DFT results

1. PdBaO3 (No. 186): BLYP calculated energy band gap 1.45 eV
2. SnAgDy (No. 186): hybrid DFT (HSE06) (remark: 4f levels left out) calculated energy band gap 0.00 eV
3. La3TlRb4O8 (No. 166): hybrid DFT (HSE06) calculated energy band gap 2.49 eV
4. InGaAl2N4 (I-42m), +2.4% biaxial strain in the (001) plane, other dimensions held: hybrid DFT (HSE06) calculated energy band gap 2.85 eV